Compound & Space group & Case & Functional & Remark & Seebeck coefficient (1e+18 cm⁻³ doping, 300 K) [μV/K] & Seebeck coefficient (1e+19 cm⁻³ doping, 300 K) [μV/K] & Seebeck coefficient (1e+20 cm⁻³ doping, 300 K) [μV/K] & Seebeck coefficient (1e+21 cm⁻³ doping, 300 K) [μV/K] \\
\hline
Hf2ZnSrN4 & Cmcm & electrons & r2SCAN + spin-orbit coupling & The undoped crystal's own electrons and holes change the coefficient by 10 μV/K or more up to 10¹⁸ per cm³ at 900 K, and the second set's often at heavier doping and lower temperature too. Those values hang on the gap, and on giving electrons and holes the same relaxation time. r2SCAN usually makes a gap too narrow. HSE06 gives these bands a gap of 1.57 eV & -447 & -253 & -92 & -25 \\